Within PBE, Ag2IBr (P4/mmm) is found to have a volume of the conventional unit cell (4 atoms) of 108.4 Å³. Within PBEsol, CuNi₄AlSe₈ (F4̄3m) is found to have a unit cell volume of 1021 Å³ and a number of formula units Z of 4. Within PBE+D3(BJ), W₄S₅Se₃ (P3m1) is found to have a unit cell volume of 219.5 Å³ and a number of formula units Z of 1. Within PBEsol, ZrCoCu2 (Fmmm) is found to have a unit-cell volume (16 atoms) of 211.4 Å³. Within HSE06, Sn₂Ge₉Si (P3m1) is found to have a conventional cell volume of 295.6 Å³ and a number of formula units Z of 1. Within r2SCAN, BiGaSO₆ (P312) is found to have a volume of the unit cell (9 atoms) of 101.7 Å³. Within r2SCAN, Nb₅Cu₂ (I4/mmm) is found to have a conventional cell volume of 229.1 Å³ and a number of atoms in the cell of 14. Pd₁₃Zn₃ (Amm2) was studied in r2SCAN, where its unit cell volume equals 469.4 Å³ and its number of formula units Z equals 2. Within r2SCAN, HfMoMn (Imma) is found to have a conventional cell volume (12 atoms) of 197.9 Å³. Within HSE06, PbZnO₂ (Pbca) is found to have a volume of the conventional unit cell (64 atoms) of 1002 Å³. Re₂P (Pnma) was studied in LDA, where its cell volume V equals 159.6 Å³ and its number of formula units Z equals 4. Ga4B3P7 (Cm) was studied in PET-OMat-S+D3(BJ) (machine-learned potential), where its conventional cell volume equals 446.9 Å³ and its number of formula units Z equals 2. Within r2SCAN, CoRh₂Pt₆ (C2/m) is found to have a cell volume of 264.1 Å³ and a number of formula units Z of 2. Within PET-OMat-S (machine-learned potential), Sn₃HfO₈ (Immm) is found to have a volume of the conventional unit cell (Z = 2) of 303.9 Å³. cubic zirconia (Fm3̄m) was studied in MS-PBEl, where its cell volume equals 133.6 Å³ and its number of atoms in the cell equals 12. RbTlSnF₆ (P3̄1c) was studied in r2SCAN, where its unit cell volume (Z = 2) equals 336.4 Å³.